First-principles data

Within r2SCAN, the (010) facet of gallium aluminum phosphide GaAl$_{4}$P$_{5}$ [Imm2, No. 44] (outermost layer AlP, subsurface AlP and GaP) is found to have an empty surface states below conduction bottom of 0.33 eV and a tensile surface stress averaged over directions of 0.6 N/m.